Simulation summary

r²SCAN+rVV10 predicts that GaSeBr [Pnma] has a cell volume V of 327.4 Å³, a number of formula units Z of 4 and a volume per atom of 27.28 Å³.

r²SCAN predicts that MgS [#136] has a cell volume V (Z = 4) of 189.2 Å³ and a volume per atom of 23.64 Å³.

MACE-MPA-0+D3(BJ) (machine-learned potential) predicts that SrHgO2 [R-3m] has a cell volume V (hexagonal axes, Z = 3) of 247.6 Å³.

PET-OMAD-S (machine-learned potential) gives Ir4B [#166] a cell volume V (hexagonal axes, 30 atoms) of 390.9 Å³ and a volume per atom of 13.03 Å³.

RPBE gives TaTiAl6 [#65] a cell volume V (Z = 2) of 257.1 Å³.

r²SCAN gives ordered PbGeS0.5Se1.5 [#65] a cell volume V of 408.0 Å³ and a number of atoms in the cell of 16.

rSCAN gives Zn5SeTe4 [#82] a cell volume V of 541.4 Å³, a number of formula units Z of 2 and a volume per atom of 27.07 Å³.

LDA predicts that In3Sb2As [#119] has a cell volume V (12 atoms) of 382.5 Å³.

PBE gives Pd2AuAgCu2Sn2 [#6] a cell volume V (Z = 1) of 135.6 Å³.

r²SCAN+rVV10 predicts that CoAs2 [P21/c] has a cell volume V of 182.0 Å³ and a number of atoms in the cell of 12.

PBEsol gives MgPt4PdSb [#123] a cell volume V (7 atoms) of 116.5 Å³ and a volume per atom of 16.65 Å³.

PBE+U gives Eu4Sc7Ru4 [#225] a cell volume V (120 atoms) of 2712 Å³.

BEEF-vdW gives Ti6AlSn [#123] a cell volume V (Z = 1) of 138.3 Å³.

LDA predicts that Cd3TeS2 [#36] has a cell volume V of 650.5 Å³, a number of atoms in the cell of 24 and a volume per atom of 27.10 Å³.

r²SCAN predicts that Zr6CuBi2 [#189] has a cell volume V (9 atoms) of 202.0 Å³.

r²SCAN gives KZn(BH4)3 [#146] a cell volume V (hexagonal axes, Z = 3) of 583.9 Å³.